Within r²SCAN, SrRhO3 (I4/mcm) is found to have a rhodium site moment of 0.53 μ_B.